First-principles data

crystal  space group  method  result
CsNaTiF6  Pbcm, orthorhombic  DFT (r2SCAN)  bulk-to-shear modulus ratio 2.48; v_l 3.73 km s⁻¹; transverse wave speed c_T 1.91 km s⁻¹; average acoustic velocity 2.14 km s⁻¹; θ_Debye 250 K; minimum lattice thermal conductivity 0.65 W m-1 K-1
PdPb2  I4/mcm, tetragonal  DFT (r2SCAN)  Re ε_r at 633 nm wavelength -14; imaginary part of the relative permittivity at 633 nm 22